Crystal & Space group & Functional & Result \\
\hline
Na2BiPuSe4 & P2/m & r2SCAN+rVV10 & Pu–Se nearest-neighbor distance 2.93 Å; Bi–Se nearest-neighbor distance 2.94 Å; Na–Se nearest-neighbor distance 3.01 Å \\
TiFeP & #189 & r²SCAN & Fe–P nearest-neighbor distance 2.31 Å; Ti–P nearest-neighbor distance 2.53 Å \\
Ca$_2$Ag$_2$Ge & #12 & r²SCAN & Ag–Ge nearest-neighbor distance 2.61 Å; Ca–Ag nearest-neighbor distance 3.11 Å; Ca–Ge nearest-neighbor distance 3.11 Å \\
C16H12F16I2N2 & P-1 & r2SCAN+rVV10 & C–H nearest-neighbor distance 1.09 Å; C–N nearest-neighbor distance 1.15 Å; C–F nearest-neighbor distance 1.34 Å; C–I nearest-neighbor distance 2.17 Å \\
Fe3Ni2Rh & Cmmm & r²SCAN & Fe–Ni nearest-neighbor distance 2.49 Å; Fe–Rh nearest-neighbor distance 2.55 Å; Ni–Rh nearest-neighbor distance 2.57 Å \\
K$_3$IBrCl & #11 & r2SCAN+rVV10 & K–Cl nearest-neighbor distance 3.02 Å; K–Br nearest-neighbor distance 3.26 Å; K–I nearest-neighbor distance 3.54 Å \\
Tl$_2$MgGeSe$_4$ & #121 & r2SCAN+rVV10 & Ge–Se nearest-neighbor distance 2.38 Å; Mg–Se nearest-neighbor distance 2.60 Å; d$_{NN}$(Tl–Tl) 3.29 Å \\
TlCrIrO$_6$ & #149 & r²SCAN & Cr–O nearest-neighbor distance 1.92 Å; Ir–O nearest-neighbor distance 1.94 Å; Tl–O nearest-neighbor distance 2.29 Å \\